Heusler MnPd2Sn by optB88-vdW -> cell volume 264.2 Å³, number of atoms in the cell 16
Al2AsBP2 (I-4m2) by LDA -> cell volume 211.2 Å³, number of formula units Z 2
AsGa3O7 (R3m) by r²SCAN -> unit-cell volume (hexagonal axes) 381.2 Å³, number of formula units Z 3
AlBaCuSi2 (I-4m2) by vdW-DF3-opt1 -> unit cell volume (10 atoms) 195.3 Å³
AlIrLa4 (F-43m) by r²SCAN -> unit-cell volume 2836 Å³, number of atoms in the cell 96, volume per atom 29.54 Å³
B-O5V2 by r²SCAN -> cell volume V (28 atoms) 285.2 Å³, volume per atom 10.19 Å³
LiO6ReSr2 (I4/m) by r2SCAN+rVV10 -> cell volume 239.8 Å³, number of formula units Z 2, volume per atom 11.99 Å³
AgF7Mg2Rb2 (I4/mmm) by r²SCAN -> volume of the conventional unit cell 344.4 Å³, number of atoms in the cell 24
BeCdK4O4 (I222) by r²SCAN -> unit-cell volume (Z = 2) 329.8 Å³
MgO (Fm-3m) by PET-OMat-S+D3(BJ) (machine-learned potential) -> volume of the conventional unit cell (Z = 4) 74.71 Å³
IrGe (Pnma) by LDA -> cell volume 122.4 Å³, number of atoms in the cell 8
CMo2N2Ta (P3m1) by PET-OMat-S (machine-learned potential) -> unit-cell volume 63.30 Å³, number of atoms in the cell 6